DFT results

rev-vdW-DF2 run on hexagonal ZnTiO3 finished: unit cell volume (hexagonal axes, 30 atoms) = 312.9 Å³
HSE06+D3 run on SnSe in Pnma finished: unit cell volume = 201.0 Å³, number of atoms in the cell = 8
r²SCAN run on Li2WO4 in P2/c finished: unit cell volume = 147.3 Å³, number of atoms in the cell = 14
HSE run on In4AlAs5 in Imm2 finished: unit cell volume = 545.0 Å³, number of formula units Z = 2, volume per atom = 27.25 Å³
GGA-PBEsol run on D022 NbPd3 in I4/mmm finished: unit cell volume (Z = 2) = 119.7 Å³
r²SCAN run on InGaSbN in P4/nmm finished: unit cell volume = 161.9 Å³, number of formula units Z = 2, volume per atom = 20.24 Å³
r²SCAN+rVV10 run on Tl3VCl5 in P63/mcm finished: unit cell volume (18 atoms) = 465.8 Å³, volume per atom = 25.88 Å³
r²SCAN+rVV10 run on Ta11Se2S3 in C2/m finished: unit cell volume = 1126 Å³, number of atoms in the cell = 64
r²SCAN+U+rVV10 run on CuCr2O6 in P4_2/mnm finished: unit cell volume = 169.0 Å³, number of formula units Z = 2
PBE+D3(BJ) run on HgMgSe2 in P6_3mc finished: unit cell volume (8 atoms) = 221.2 Å³
MACE-MPA-0 (machine-learned potential) run on La6AgAuO12 in C2/m finished: unit cell volume (Z = 2) = 636.2 Å³
PET-OMat-S (machine-learned potential) run on hexagonal WO3 in P6/mmm finished: unit cell volume (Z = 3) = 187.8 Å³
GGA-PBEsol run on Sc2C in I4_1/amd finished: unit cell volume = 201.8 Å³, number of atoms in the cell = 12
DFT-LDA run on SbGaB2N4 in Amm2 finished: unit cell volume = 155.0 Å³, number of atoms in the cell = 16, volume per atom = 9.686 Å³
rev-vdW-DF2 run on Pb2MoO5 in I4mm finished: unit cell volume = 294.7 Å³, number of atoms in the cell = 16, volume per atom = 18.42 Å³
PBE+U run on Gd4Ni3C5 in C2/m finished: unit cell volume (24 atoms) = 366.0 Å³
PET-MAD-S 1.6 (machine-learned potential) run on MgCd5Se5Te in Cm finished: unit cell volume = 704.9 Å³, number of formula units Z = 2
r²SCAN+rVV10 run on Tl2Te3 in Cc finished: unit cell volume = 700.2 Å³, number of formula units Z = 4
r²SCAN run on LuNi2B2C in I4/mmm finished: unit cell volume = 124.8 Å³, number of atoms in the cell = 12, volume per atom = 10.40 Å³
GGA-PBEsol run on NaPbIrH6 in P3m1 finished: unit cell volume = 101.7 Å³, number of formula units Z = 1
r²SCAN run on Gd2Re3Os in P6_3/mmc finished: unit cell volume = 223.0 Å³, number of atoms in the cell = 12
HSE run on KCoO2 in P4/nmm (remark: not the ground state) finished: unit cell volume = 115.9 Å³, number of formula units Z = 2
PET-OMat-S (machine-learned potential) run on Mg2InVO6 in Cc finished: unit cell volume = 496.8 Å³, number of atoms in the cell = 40, volume per atom = 12.42 Å³
PET-OMat-S+D3(BJ) (machine-learned potential) run on RbLiWO4 in I-4 finished: unit cell volume (14 atoms) = 264.2 Å³